First-principles data

Rb3Ca2NpS6 in C2/m was studied in r2SCAN+rVV10, where its mean Bader charge (Rb) equals 0.80 e, its mean Bader charge (Ca) equals 1.52 e, its mean Bader charge (Np) equals 2.08 e and its mean Bader charge (S) equals -1.25 e.
Within hybrid DFT (HSE06), Mn2PtBr8 in C2/m is found to have a sizes of the largest moments within atomic spheres (Mn) of 4.39 μB.